Computed values

## NaSr2Zr2TaN6 [#12], temperature: 300, bands: hse06, carriers: electrons, doping: 19
r2SCAN's bands fitted to HSE06's (with spin-orbit coupling) results
energy gap E_g of the band structure used, at the HSE06+SOC level: 1.52 eV

## MgHgSi2As4 [#82]
r2SCAN's bands fitted to HSE06's (with spin-orbit coupling) results
energy gap E_g of the band structure used, at the HSE06+SOC level: 1.46 eV